DFT-r2SCAN predicts that α-PdBi2 in C2/m has a K_0 of 58 GPa.